Calculated properties

1. La6Ru2Ir [C2/m]: r2SCAN average volume of lanthanum atoms by Bader partitioning 27.8 Å3, average volume of ruthenium atoms by Bader partitioning 27.2 Å3, average volume of iridium atoms by Bader partitioning 36.3 Å3
2. LuPtGe [No. 62]: r2SCAN average volume of lutetium atoms by Bader partitioning 14.1 Å3, average volume of platinum atoms by Bader partitioning 24.3 Å3, average volume of germanium atoms by Bader partitioning 17.1 Å3
3. Pt3Ga2Sb [Cmcm]: r2SCAN average volume of platinum atoms by Bader partitioning 21.2 Å3, average volume of gallium atoms by Bader partitioning 13.0 Å3, average volume of antimony atoms by Bader partitioning 19.1 Å3
4. Zr₂Rh₃Zn₂ [No. 12]: r2SCAN average volume of zirconium atoms by Bader partitioning 13.2 Å3, average volume of rhodium atoms by Bader partitioning 19.8 Å3, average volume of zinc atoms by Bader partitioning 14.2 Å3